Calculated properties

CsTlI₃ (R3̄, #148) by r2SCAN+rVV10 → conduction-band density of states effective mass 0.59 m_0, lightest principal electron mass 0.23 m_0, effective electron mass m<sub>n</sub>* in the direction of largest mass 0.36 m_0, CB to CB+1 separation ΔE at the CBM k-point 4.26 eV, density of states effective mass of holes m<sub>dh</sub> 3.36 m_0, lowest hole effective mass in any crystal direction 0.57 m_0